orthorhombic PtHfSi2 (#63) by r²SCAN -> single-crystal elastic constant C11 227 GPa, single-crystal elastic constant C12 112 GPa, single-crystal elastic constant C13 130 GPa, single-crystal elastic constant C22 332 GPa, single-crystal elastic constant C23 144 GPa, single-crystal elastic constant C33 259 GPa
rhombohedral CrRb3Br6 (#167) by r2SCAN+U+rVV10 -> single-crystal elastic constant C11 33.2 GPa, single-crystal elastic constant C12 12.0 GPa, single-crystal elastic constant C13 8.6 GPa, single-crystal elastic constant C33 10.1 GPa, single-crystal elastic constant C44 6.2 GPa, single-crystal elastic constant C14 -2.4 GPa
orthorhombic AuAgLa2 (#26) by r²SCAN -> single-crystal elastic constant C44 12.1 GPa, single-crystal elastic constant C55 22.5 GPa, single-crystal elastic constant C66 20.6 GPa
CaAuCd (Pnma) by r²SCAN -> single-crystal elastic constant C44 33.0 GPa, single-crystal elastic constant C55 18.9 GPa, single-crystal elastic constant C66 29.0 GPa
FeTi(PO4)2 (P21/m) by r2SCAN+U -> single-crystal elastic constant C46 0.1 GPa
triclinic FeKAs2O7 (#2) by r2SCAN+U -> single-crystal elastic constant C45 0.5 GPa, single-crystal elastic constant C46 0.0 GPa, single-crystal elastic constant C56 2.3 GPa
orthorhombic EuRbSiS4 (#19) by r2SCAN+rVV10 -> single-crystal elastic constant C44 11.3 GPa, single-crystal elastic constant C55 7.0 GPa, single-crystal elastic constant C66 15.3 GPa
orthorhombic Ir3Rh2La2B4 (#69) by r²SCAN -> single-crystal elastic constant C44 94.9 GPa, single-crystal elastic constant C55 105 GPa, single-crystal elastic constant C66 96.3 GPa
rhombohedral Au4CuMg2Sr (#166) by r²SCAN -> single-crystal elastic constant C11 110 GPa, single-crystal elastic constant C12 58.5 GPa, single-crystal elastic constant C13 52.3 GPa, single-crystal elastic constant C33 78.6 GPa, single-crystal elastic constant C44 21.8 GPa, single-crystal elastic constant C14 -14.3 GPa
IrPd3Sn4 (Pm) by r²SCAN -> single-crystal elastic constant C44 52.3 GPa, single-crystal elastic constant C55 76.5 GPa, single-crystal elastic constant C66 83.4 GPa, single-crystal elastic constant C15 1.1 GPa, single-crystal elastic constant C25 -3.7 GPa, single-crystal elastic constant C35 1.5 GPa
monoclinic Zn2Au8Cu (#12) by r²SCAN -> single-crystal elastic constant C44 24.3 GPa, single-crystal elastic constant C55 13.6 GPa, single-crystal elastic constant C66 38.7 GPa, single-crystal elastic constant C15 -6.8 GPa, single-crystal elastic constant C25 7.7 GPa, single-crystal elastic constant C35 4.2 GPa
orthorhombic ScAuGeS3 (#63) by r²SCAN -> single-crystal elastic constant C44 15.8 GPa, single-crystal elastic constant C55 28.2 GPa, single-crystal elastic constant C66 33.8 GPa
monoclinic vanadyl selenite (VO(SeO3)) (#14) by r2SCAN+U -> single-crystal elastic constant C46 -17.7 GPa
orthorhombic VNa5O5 (#57) by r²SCAN -> single-crystal elastic constant C11 92.3 GPa, single-crystal elastic constant C12 23.2 GPa, single-crystal elastic constant C13 40.4 GPa, single-crystal elastic constant C22 92.7 GPa, single-crystal elastic constant C23 28.9 GPa, single-crystal elastic constant C33 88.4 GPa
triclinic CrCu2Ba2F12 (#2) by r2SCAN+U -> single-crystal elastic constant C11 99.3 GPa, single-crystal elastic constant C12 53.0 GPa, single-crystal elastic constant C13 49.4 GPa, single-crystal elastic constant C22 116 GPa, single-crystal elastic constant C23 49.2 GPa, single-crystal elastic constant C33 88.2 GPa
orthorhombic gallium orthoborate (GaBO3) (#62) by r²SCAN -> single-crystal elastic constant C11 289 GPa, single-crystal elastic constant C12 115 GPa, single-crystal elastic constant C13 143 GPa, single-crystal elastic constant C22 354 GPa, single-crystal elastic constant C23 166 GPa, single-crystal elastic constant C33 356 GPa
Zr3VS8 (R-3m) by r2SCAN+rVV10 -> single-crystal elastic constant C11 135 GPa, single-crystal elastic constant C12 29.5 GPa, single-crystal elastic constant C13 10.5 GPa, single-crystal elastic constant C33 34.6 GPa, single-crystal elastic constant C44 4.0 GPa, single-crystal elastic constant C14 1.0 GPa
LiAgSO4 (I-4) by r²SCAN -> single-crystal elastic constant C11 66.1 GPa, single-crystal elastic constant C12 37.8 GPa, single-crystal elastic constant C13 44.6 GPa, single-crystal elastic constant C33 58.3 GPa, single-crystal elastic constant C44 11.8 GPa, single-crystal elastic constant C66 13.3 GPa
orthorhombic BiCu2O6P (#62) by r²SCAN -> single-crystal elastic constant C11 141 GPa, single-crystal elastic constant C12 65.2 GPa, single-crystal elastic constant C13 69.6 GPa, single-crystal elastic constant C22 285 GPa, single-crystal elastic constant C23 81.1 GPa, single-crystal elastic constant C33 167 GPa
TaSb3S8 (R-3m) by r2SCAN+rVV10 -> single-crystal elastic constant C11 123 GPa, single-crystal elastic constant C12 36.3 GPa, single-crystal elastic constant C13 10.2 GPa, single-crystal elastic constant C33 31.6 GPa, single-crystal elastic constant C44 8.3 GPa, single-crystal elastic constant C14 2.6 GPa
Mg2OsH6 (Fm-3m) by r²SCAN -> single-crystal elastic constant C11 164 GPa, single-crystal elastic constant C12 43.4 GPa, single-crystal elastic constant C44 57.8 GPa
tetragonal ZnMg8 (#139) by r²SCAN -> single-crystal elastic constant C11 72.9 GPa, single-crystal elastic constant C12 15.1 GPa, single-crystal elastic constant C13 37.8 GPa, single-crystal elastic constant C33 49.7 GPa, single-crystal elastic constant C44 28.7 GPa, single-crystal elastic constant C66 3.8 GPa
tetragonal InLa2Si2 (#127) by r²SCAN -> single-crystal elastic constant C11 76.9 GPa, single-crystal elastic constant C12 42.2 GPa, single-crystal elastic constant C13 54.8 GPa, single-crystal elastic constant C33 123 GPa, single-crystal elastic constant C44 58.5 GPa, single-crystal elastic constant C66 47.7 GPa
triclinic FeAl2P3O12 (#1) by r2SCAN+U -> single-crystal elastic constant C44 40.9 GPa, single-crystal elastic constant C55 14.7 GPa, single-crystal elastic constant C66 41.4 GPa, single-crystal elastic constant C14 0.5 GPa, single-crystal elastic constant C15 0.3 GPa, single-crystal elastic constant C16 -1.5 GPa
BaNdGaO4 (P212121) by r²SCAN -> single-crystal elastic constant C44 57.0 GPa, single-crystal elastic constant C55 67.8 GPa, single-crystal elastic constant C66 34.3 GPa
monoclinic WTaSc2C4 (#10) by r²SCAN -> single-crystal elastic constant C44 201 GPa, single-crystal elastic constant C55 200 GPa, single-crystal elastic constant C66 204 GPa, single-crystal elastic constant C15 -20.6 GPa, single-crystal elastic constant C25 21.2 GPa, single-crystal elastic constant C35 -0.8 GPa
tetragonal Ga5AgSe8 (#111) by r2SCAN+rVV10 -> single-crystal elastic constant C11 68.4 GPa, single-crystal elastic constant C12 45.0 GPa, single-crystal elastic constant C13 28.4 GPa, single-crystal elastic constant C33 52.6 GPa, single-crystal elastic constant C44 19.6 GPa, single-crystal elastic constant C66 42.8 GPa
monoclinic CrAgBaSe3 (#11) by r²SCAN -> single-crystal elastic constant C11 67.2 GPa, single-crystal elastic constant C12 30.6 GPa, single-crystal elastic constant C13 40.8 GPa, single-crystal elastic constant C22 100 GPa, single-crystal elastic constant C23 35.1 GPa, single-crystal elastic constant C33 85.5 GPa
monoclinic C14H11KO4 (#15) by r2SCAN+rVV10 -> single-crystal elastic constant C44 2.8 GPa, single-crystal elastic constant C55 10.4 GPa, single-crystal elastic constant C66 2.5 GPa, single-crystal elastic constant C15 8.4 GPa, single-crystal elastic constant C25 1.3 GPa, single-crystal elastic constant C35 2.5 GPa
Hf3Zr3FeTe2 (P-62m) by r²SCAN -> single-crystal elastic constant C11 205 GPa, single-crystal elastic constant C12 85.7 GPa, single-crystal elastic constant C13 87.7 GPa, single-crystal elastic constant C33 166 GPa, single-crystal elastic constant C44 83.1 GPa
triclinic MoNb4Ta2 (#2) by r²SCAN -> single-crystal elastic constant C24 -6.1 GPa, single-crystal elastic constant C25 -15.7 GPa, single-crystal elastic constant C26 1.8 GPa, single-crystal elastic constant C34 4.8 GPa, single-crystal elastic constant C35 15.9 GPa, single-crystal elastic constant C36 -8.2 GPa
monoclinic Hf3Ba2S8 (#12) by r2SCAN+rVV10 -> single-crystal elastic constant C46 3.6 GPa